Computed values

Compound & Space group & Case & Method & Result & experimental value \\
\hline
ordered Ba1.5Ca0.5ReN3 & P-3m1 & - & DFT (r2SCAN) & mean Bader charge on barium atoms 1.49 e; mean Bader charge on calcium atoms 1.55 e; mean Bader charge on rhenium atoms 1.35 e; mean Bader charge on nitrogen atoms -1.46 e & - \\
ordered ScTe0.5Se0.5 & P-6m2 & - & SG4 & DOS near EF (about ±0.2 eV) 0.720 states/eV per atom; mean Fermi velocity ⟨vF⟩ 3.124 10⁵ m/s & - \\
ZrBeSi & Pnma & - & DFT (r2SCAN) & density ρ 4.96 g/cm³; E_coh per atom 5.40 eV per atom; density of states at the Fermi level 0.209 per eV per atom & ZrBeSi (filled NiAs type, P63/mmc): density 4.95 g/cm³ (X-ray diffraction) \\
Sr2MgAs2 & Cmc21 & O atom occupying an As lattice site (O_{As}), site 4a at 0 0.17 0.73 & r2SCAN+rVV10 with HSE06 band edges & (+1/0) charge transition level above the VBM 1.35 eV; (+1/0) charge transition level below the CBM 0.50 eV; (0/-1) charge transition level above the VBM 1.76 eV; (0/-1) charge transition level below the CBM 0.09 eV & - \\
ScNi3P2 & C2/m & - & DFT (r2SCAN) & bare intraband plasma frequency ħω_p 2.37 eV; minimum principal-axis bare plasma energy ħω_p,min 1.87 eV; lowest plasmon energy 19.92 eV; αs (opaque sample) 47 %; light transmittance τv of a 10 nm layer 28 %; spectral width of the hyperbolic regime 0.00 eV & - \\
TlTaH2Cl8 & P-1 & - & r2SCAN+rVV10 & energy above the ground-state hull 28 meV/atom; E_coh per atom 3.40 eV per atom; density ρ 3.70 g/cm³; formation energy with SOC -1.230 eV per atom & - \\
BaCuZn3 & Pm-3m & on the lattice of BaPtZn3 & DFT (r2SCAN) & DOS near EF (about ±0.2 eV) 0.579 states/eV per atom; shear modulus (VRH average) 21.67 GPa; VRH-averaged elastic modulus E 54.28 GPa; c11 96.94 GPa; c12 6.31 GPa; c44 12.57 GPa & - \\
Rb3Na2Cl3F2 & I4/mmm & - & r2SCAN+rVV10 & hole effective mass mh* in the (001) plane 1.8 mₑ & - \\
MgNiZn4 & Pmma & - & DFT (r2SCAN) & intensity reflection coefficient at 450 nm 67 %; intensity reflection coefficient at 550 nm 64 %; intensity reflection coefficient at 633 nm 59 %; intensity reflection coefficient at 650 nm 60 % & - \\
YZrCu & C2/m & - & DFT (r2SCAN) & Y 4d projected DOS at the Fermi level (states/eV per Y atom) 1.07; Zr 4d projected DOS at the Fermi level (states/eV per Zr atom) 1.24; Cu 3d projected DOS at the Fermi level (states/eV per Cu atom) 0.091 & - \\
SrSn2Te3(11-20) surface & P-3m1 & 11.3 Å film & HISS & surface ionisation energy 4.36 eV & - \\
YNiTiS5 & P-1 & - & r2SCAN+rVV10 & maximum atomic magnetic moment μ_max 1.25 μ_B; Js 0.00 T; energy of the lowest non-ferromagnetic order relative to the ferromagnetic state -21 meV per magnetic atom & - \\
Gd2S3-type Sc2O3 & Pnma & - & DFT (PBEsol) & formation enthalpy -3.51 eV per atom & Sc2O3 (C-type (bcc), Ia-3): formation enthalpy -1909 kJ/mol (298.15 K) \\
Au4Ga & Cmmm & - & DFT (r2SCAN) & L* value 91; CIELAB a* 0.00; yellowness (b*) 13; metric chroma C*ab 13 & - \\
Ba3Nb6Si4O26 & P-62m & - & DFT (r2SCAN) & average high-frequency dielectric constant ε∞ 4.23 & - \\
Ti2GeTe2(0001) surface & P-3c1 & - & r2SCAN+D4 & specific surface energy 0.14 J m⁻² & - \\